DFT results

With r2SCAN+rVV10, we obtain for the (010) surface of Ba3GaSb3 in Pnma (top layer 2 Ba, then 2 Sb) an isotropic surface stress f (tensile positive) of 0.5 N/m. Calculations on the (10-11) surface of As2Cu4K in R-3m (top layer a half layer of K, then Cu) with r2SCAN yield an isotropic surface stress f (tensile positive) of -0.6 N/m. With r2SCAN, we obtain for the (001) surface of BaNRh in P4_2/mmc (top layer a half layer of Ba, then RhN) an isotropic surface stress f (tensile positive) of 1.1 N/m. Calculations on the (110) surface of La3N5Se2Ta2 in I4/mmm (top layer a half layer of N, then La3Ta2NSe2) with r2SCAN yield an isotropic surface stress f (tensile positive) of -0.1 N/m.